DFT results

Task: estimate the r2SCAN + SOC result for p-type conduction in cubic Mg<sub>3</sub>NF<sub>3</sub> (No. 221).
Answer: Seebeck coefficient α for a doping density of 1e+18/cm³ at 600 K 781 μV/K, Seebeck coefficient α for a doping density of 1e+19/cm³ at 600 K 583 μV/K, Seebeck coefficient α for a doping density of 1e+20/cm³ at 600 K 386 μV/K and Seebeck coefficient α for a doping density of 1e+21/cm³ at 600 K 203 μV/K

Task: estimate the r2SCAN + SOC result for p-type conduction in orthorhombic GaAlP<sub>2</sub>S<sub>8</sub> (No. 16).
Answer: Seebeck coefficient α for a doping density of 1e+18/cm³ at 600 K 686 μV/K, Seebeck coefficient α for a doping density of 1e+19/cm³ at 600 K 488 μV/K, Seebeck coefficient α for a doping density of 1e+20/cm³ at 600 K 293 μV/K and Seebeck coefficient α for a doping density of 1e+21/cm³ at 600 K 118 μV/K

Task: estimate the r2SCAN + SOC result for p-type conduction in monoclinic Ba<sub>2</sub>Sb<sub>2</sub>O<sub>2</sub>Se<sub>3</sub> (No. 12) (remark: The undoped crystal's own electrons and holes change the coefficient by 10 μV/K or more up to 10¹⁸ per cm³ at 900 K, and the second set's often at heavier doping and lower temperature too. Those values hang on the gap, and on giving electrons and holes the same relaxation time. r2SCAN usually makes a gap too narrow. HSE06 gives these bands a gap of 1.39 eV).
Answer: Seebeck coefficient α for a doping density of 1e+18/cm³ at 600 K 592 μV/K, Seebeck coefficient α for a doping density of 1e+19/cm³ at 600 K 395 μV/K, Seebeck coefficient α for a doping density of 1e+20/cm³ at 600 K 213 μV/K and Seebeck coefficient α for a doping density of 1e+21/cm³ at 600 K 75 μV/K

Task: estimate the r2SCAN + SOC result for electrons in NaBaP (P-62m).
Answer: Seebeck coefficient α for a doping density of 1e+18/cm³ at 600 K -500 μV/K, Seebeck coefficient α for a doping density of 1e+19/cm³ at 600 K -306 μV/K, Seebeck coefficient α for a doping density of 1e+20/cm³ at 600 K -134 μV/K and Seebeck coefficient α for a doping density of 1e+21/cm³ at 600 K -40 μV/K

Task: estimate the r2SCAN + SOC result for electrons in Ag2CdSnS4 (Pm) (remark: The undoped crystal's own electrons and holes change the coefficient by 10 μV/K or more up to 10¹⁹ per cm³ at 300 K, up to 10¹⁹ at 600 K and up to 10²⁰ at 900 K, and the second set's often at heavier doping and lower temperature too. Those values hang on the gap, and on giving electrons and holes the same relaxation time. r2SCAN can close a real gap. HSE06 gives these bands a gap of 0.41 eV).
Answer: Seebeck coefficient α for a doping density of 1e+18/cm³ at 600 K -40 μV/K, Seebeck coefficient α for a doping density of 1e+19/cm³ at 600 K -58 μV/K and Seebeck coefficient α for a doping density of 1e+20/cm³ at 600 K -82 μV/K

Q: What does HSE06 + SOC give for p-type conduction in hexagonal KSnAs (No. 186)?
A: The Seebeck coefficient α for a doping density of 1e+18/cm³ at 600 K is 528 μV/K, the Seebeck coefficient α for a doping density of 1e+19/cm³ at 600 K is 332 μV/K, the Seebeck coefficient α for a doping density of 1e+20/cm³ at 600 K is 153 μV/K and the Seebeck coefficient α for a doping density of 1e+21/cm³ at 600 K is 36 μV/K.

Q: What does r2SCAN + SOC give for conduction electrons in monoclinic SrBiO<sub>2</sub>(NO<sub>3</sub>) (No. 8)?
A: The Seebeck coefficient α for a doping density of 1e+18/cm³ at 600 K is -724 μV/K, the Seebeck coefficient α for a doping density of 1e+19/cm³ at 600 K is -526 μV/K, the Seebeck coefficient α for a doping density of 1e+20/cm³ at 600 K is -329 μV/K and the Seebeck coefficient α for a doping density of 1e+21/cm³ at 600 K is -141 μV/K.

Task: estimate the HSE06 + SOC result for conduction electrons in monoclinic WO<sub>2</sub>(TeO<sub>3</sub>) (No. 9).
Answer: Seebeck coefficient α for a doping density of 1e+18/cm³ at 600 K -774 μV/K, Seebeck coefficient α for a doping density of 1e+19/cm³ at 600 K -576 μV/K, Seebeck coefficient α for a doping density of 1e+20/cm³ at 600 K -379 μV/K and Seebeck coefficient α for a doping density of 1e+21/cm³ at 600 K -185 μV/K